{"compound": "cubic perovskite rubidium trifluorocadmate", "method": "SevenNet-0 (machine-learned potential)", "volume of the conventional unit cell (Z = 1) [Å³]": 91.59}
{"compound": "Sn2GeSi", "space_group": "R3m, #160", "method": "DFT (PBEsol)", "volume of the conventional unit cell (hexagonal axes) [Å³]": 335.5, "number of formula units Z": 3}
{"compound": "VTiMo2O8", "space_group": "Pmmm, #47", "method": "DFT (PBE)", "volume of the conventional unit cell [Å³]": 130.0, "number of formula units Z": 1, "volume per atom [Å³]": 10.83}
{"compound": "Ag3In4Sb", "space_group": "Pm", "method": "DFT (PBEsol)", "volume of the conventional unit cell (Z = 1) [Å³]": 183.8}
{"compound": "Cd7MgS4Se4", "space_group": "P3m1, #156", "method": "PET-OMat-S (machine-learned potential)", "volume of the conventional unit cell [Å³]": 441.7, "number of atoms in the cell": 16}
{"compound": "Al4Nb2La", "space_group": "I4/mmm, #139", "method": "DFT (r2SCAN)", "volume of the conventional unit cell [Å³]": 271.5, "number of formula units Z": 2, "volume per atom [Å³]": 19.39}
{"compound": "Be2CaN2", "space_group": "I4/mcm, #140", "method": "DFT (r2SCAN)", "volume of the conventional unit cell [Å³]": 209.4, "number of formula units Z": 4}
{"compound": "Hf2ZrTi3H6", "space_group": "Pm", "method": "DFT (PBE)", "volume of the conventional unit cell [Å³]": 136.8, "number of atoms in the cell": 12, "volume per atom [Å³]": 11.40}
{"compound": "PtNi", "space_group": "P-6m2, #187", "method": "DFT (PBE)", "volume of the conventional unit cell [Å³]": 27.30, "number of atoms in the cell": 2, "volume per atom [Å³]": 13.65}
{"compound": "Hg2NaKBr6", "space_group": "R-3, #148", "method": "DFT (PBEsol)", "volume of the conventional unit cell (hexagonal axes) [Å³]": 1042, "number of formula units Z": 3}
{"compound": "Ru2ScP2", "space_group": "I4/mmm, #139", "method": "DFT (PBEsol)", "volume of the conventional unit cell [Å³]": 144.8, "number of atoms in the cell": 10}
{"compound": "BiBa2Cl", "space_group": "R-3m, #166", "method": "r2SCAN+rVV10", "volume of the conventional unit cell (hexagonal axes, 12 atoms) [Å³]": 474.4, "volume per atom [Å³]": 39.53}
{"compound": "ZnRu2NiSc4", "space_group": "R-3m, #166", "method": "DFT (r2SCAN)", "volume of the conventional unit cell (hexagonal axes, 24 atoms) [Å³]": 397.0}
{"compound": "LiBC", "space_group": "R3m", "method": "DFT (r2SCAN)", "volume of the conventional unit cell (hexagonal axes, 9 atoms) [Å³]": 71.91, "volume per atom [Å³]": 7.990}
{"compound": "Tl3CuSb2Te2", "space_group": "P-4m2, #115", "method": "rev-vdW-DF2", "volume of the conventional unit cell (8 atoms) [Å³]": 289.3}
{"compound": "Al4PtRu2", "space_group": "R-3m, #166", "method": "optB86b-vdW", "volume of the conventional unit cell (hexagonal axes, Z = 3) [Å³]": 313.6}
{"compound": "Ti5CrSi2", "space_group": "P-4m2", "method": "MACE-MPA-0 (machine-learned potential)", "volume of the conventional unit cell (8 atoms) [Å³]": 115.6}
{"compound": "Ni8Co9Y2", "space_group": "R-3m, #166", "method": "DFT (r2SCAN)", "volume of the conventional unit cell (hexagonal axes) [Å³]": 707.9, "number of formula units Z": 3}
{"compound": "Pd2Ir3", "space_group": "I4/mmm, #139", "method": "PET-OMat-S (machine-learned potential)", "volume of the conventional unit cell (10 atoms) [Å³]": 147.6, "volume per atom [Å³]": 14.76}
{"compound": "In6NSb5", "space_group": "Pmm2, #25", "method": "DFT (r2SCAN)", "volume of the conventional unit cell (12 atoms) [Å³]": 373.8}
{"compound": "Co3Nb", "space_group": "I4/mmm, #139", "method": "PET-OMat-S (machine-learned potential)", "volume of the conventional unit cell [Å³]": 98.53, "number of formula units Z": 2}
{"compound": "Ga4Zn3Ge3N10", "space_group": "P1, #1", "method": "hybrid DFT (HSE06)", "volume of the conventional unit cell [Å³]": 454.4, "number of formula units Z": 2}
{"compound": "InAsSe", "space_group": "P3m1, #156", "method": "DFT (r2SCAN)", "volume of the conventional unit cell (6 atoms) [Å³]": 172.7}
{"compound": "Mo4TiNb", "space_group": "P3m1, #156", "method": "DFT (r2SCAN)", "volume of the conventional unit cell (6 atoms) [Å³]": 95.68}
{"compound": "SnW2Te4Se2", "space_group": "P1, #1", "method": "rev-vdW-DF2", "volume of the conventional unit cell (9 atoms) [Å³]": 241.7}
{"compound": "Al4V2Y", "space_group": "I4/mmm, #139", "method": "MACE-MPA-0 (machine-learned potential)", "volume of the conventional unit cell (Z = 2) [Å³]": 238.6, "volume per atom [Å³]": 17.04}
{"compound": "Sn5Cu2Ag5", "space_group": "P3m1, #156", "method": "rev-vdW-DF2", "volume of the conventional unit cell (12 atoms) [Å³]": 244.4}
{"compound": "YTlO3", "space_group": "Ibca, #73", "method": "hybrid DFT (HSE06)", "volume of the conventional unit cell (Z = 16) [Å³]": 1184}
{"compound": "NiTiTb", "space_group": "P4/nmm, #129", "method": "revTPSS", "volume of the conventional unit cell [Å³]": 113.1, "number of formula units Z": 2}
{"compound": "Au6Cu2Pt", "space_group": "C2/m, #12", "method": "DFT (r2SCAN)", "volume of the conventional unit cell (18 atoms) [Å³]": 287.3, "volume per atom [Å³]": 15.96}
{"compound": "ZrInSeS", "space_group": "R3m", "method": "PET-OMat-S (machine-learned potential)", "volume of the conventional unit cell (hexagonal axes) [Å³]": 293.3, "number of atoms in the cell": 12}
{"compound": "InKTe2", "space_group": "I4/mcm, #140", "method": "AM05", "volume of the conventional unit cell [Å³]": 559.1, "number of formula units Z": 4}